{"formula": "V4Mo2Al3", "sg": "C2/m", "xc": "DFT-r2SCAN", "EFG V_zz (Mo) [×10²¹ V/m²]": -4.18, "EFG asymmetry (Mo)": 0.95, "unsigned quadrupole coupling constant (QCC) of Mo [MHz]": 2.22, "highest nuclear quadrupole resonance frequency of molybdenum [MHz]": 0.593}
{"formula": "Eu(SH)I", "sg": "P63mc", "xc": "r2SCAN+rVV10", "absolute value of the spin moment μ_S at the Eu site (SOC included) [Bohr magnetons]": 6.83, "total spin magnetic moment with spin-orbit coupling [μB per formula unit]": 6.98}
{"formula": "TiVO3", "sg": "R-3", "case": "Ti and V on each other's sites, charge: 0", "xc": "r2SCAN+U", "antisite pair formation energy (nearby sites) [eV]": 0.78}
{"formula": "calcium zinc oxysulfide", "sg": "P6_3mc, no. 186", "case": "sulfur-site nitrogen (N_S), in the growth limit that most favours this defect", "xc": "r2SCAN with HSE06 band edges", "formation energy (E_F = E_g/2) [eV]": 1.73}
{"formula": "AlTaTi2", "sg": "Cmcm, no. 63", "xc": "DFT-r2SCAN", "plasma frequency ω_p [eV]": 2.75, "root-mean-square Fermi velocity [×10⁵ m/s]": 2.80, "product of electrical resistivity ρ and carrier mean free path λ [×10⁻¹⁶ Ω m²]": 19.3, "smallest principal plasma frequency [eV]": 2.45, "ω_p,max [eV]": 3.02, "ρ × λ (best axis) [×10⁻¹⁶ Ω m²]": 15.6}
{"formula": "CoCu2SiS4", "sg": "I-42m, no. 121", "case": "for T = 300 K", "xc": "DFT-r2SCAN", "third-order force as a percentage of the second-order force for classical thermal displacements": 19, "100 × τ_4ph⁻¹/τ_total⁻¹ for heat-carrying modes": 14, "percentage of lattice thermal conductivity from wave-like tunnelling": 1}
{"formula": "(10-12) CrSr3S5 surface", "sg": "P6_3/mcm, no. 193", "xc": "DFT-r2SCAN", "surface energy γ [J/m2]": 0.64}
{"formula": "Sc6GeP2Te3", "sg": "C2/m, no. 12", "xc": "DFT-r2SCAN", "elastic stiffness constant C46 [GPa]": -6.0}
{"formula": "Bi3O4F", "sg": "P2/c, no. 13", "xc": "DFT-r2SCAN", "elastic stiffness constant C46 [GPa]": -8.4}
{"formula": "La3NOS2", "sg": "C2/m, no. 12", "case": "+0.75% shear deformation between [100] and [010]", "xc": "PBE0", "calculated band gap [eV]": 3.65}
{"formula": "SmNa2RbI6", "sg": "R3, no. 146", "xc": "DFT-r2SCAN", "average electronic permittivity ε_el": 3.30, "orientationally averaged static dielectric constant ε(0)": 6.4, "mean polar optical phonon energy [meV]": 17, "mean energy of the phonon modes ⟨E_ph⟩ [meV]": 10}
{"formula": "Ga2Al2As3Bi", "sg": "Cmm2", "xc": "DFT-r2SCAN", "transverse wave speed c_T in a polycrystalline solid [km s⁻¹]": 2.729, "elastic-constant Debye temperature T_D [K]": 308.8}